DFT results

## NiTiVS4 in Imma
r²SCAN results
total magnetic moment per atom: 0.14 μB per atom